Q: What does DFT-r2SCAN give for Zr2MnB2 [P4/mbm]?
A: The mean atoms-in-molecules (AIM) charge on Zr is 1.50 e, the mean atoms-in-molecules (AIM) charge on Mn is -0.07 e and the mean atoms-in-molecules (AIM) charge on B is -1.47 e.

Task: estimate the DFT-r2SCAN result for IrNi$_2$Sr [No. 166].
Answer: mean atoms-in-molecules (AIM) charge on Sr 1.40 e, mean atoms-in-molecules (AIM) charge on Ni -0.21 e and mean atoms-in-molecules (AIM) charge on Ir -0.98 e

Q: What does r2SCAN+rVV10 give for HoTlSe$_2$ [No. 166]?
A: The mean atoms-in-molecules (AIM) charge on Tl is 0.58 e, the mean atoms-in-molecules (AIM) charge on Ho is 1.88 e and the mean atoms-in-molecules (AIM) charge on Se is -1.23 e.

Task: estimate the r2SCAN+rVV10 result for Y$_8$SiTe$_4$Se$_3$ [No. 166].
Answer: mean atoms-in-molecules (AIM) charge on Y 1.67 e, mean atoms-in-molecules (AIM) charge on Si -2.39 e, mean atoms-in-molecules (AIM) charge on Te -1.46 e and mean atoms-in-molecules (AIM) charge on Se -1.70 e